Computed values

formula, symmetry, case, method, remark, result
monoclinic calcium acetylide-III, -, conduction-band electrons, HSE06+SOC, -, S at carrier concentration 1e+18 cm⁻³ and T = 900 K -628 μV K⁻¹; S at carrier concentration 1e+19 cm⁻³ and T = 900 K -431 μV K⁻¹; S at carrier concentration 1e+20 cm⁻³ and T = 900 K -238 μV K⁻¹; S at carrier concentration 1e+21 cm⁻³ and T = 900 K -84 μV K⁻¹
AgMnIn2Te4, Fmm2, -, r2SCAN+rVV10, -, logarithmic volume derivative of the magnetic moment 0.01; bulk modulus B 28.4 GPa
ZnO(0001) with a PdGe overlayer, -, -, r2SCAN, -, specific interfacial energy 1.17 J/m²
BaSrCuGe, R3m, -, r2SCAN+rVV10, -, ρλ along the worst axis 73.5 ×10⁻¹⁶ Ω m²
chalcopyrite magnesium germanium diarsenide, -, "As_Ge defect, under the most favorable growth conditions for the defect", r2SCAN with HSE06 band edges, -, defect formation energy at the valence band maximum (q = +1) 0.29 eV; defect formation energy at the valence band maximum (q = 0) 1.26 eV; defect formation energy at the valence band maximum (q = -1) 2.64 eV
UPdSb, P6_3/mmc, "(10-12)-oriented surface, outermost layer PdSb, subsurface 2 U", r2SCAN, -, sphere-integrated magnetisation of the outermost uranium atoms 2.73 Bohr magnetons
KNbO3/K0.5Na0.5TaO3 on SrTiO3(001), -, -, a dielectric-dependent hybrid+SOC, -, band offset VBM(first layer) − VBM(second layer) 0.167 eV; calculated E_g(first layer) 2.983 eV; calculated E_g(second layer) 4.009 eV
Ru2IrNi, Pmm2, -, rSCAN, doubtful: it includes the strain energy of another functional's geometry, formation energy 0.06 eV/atom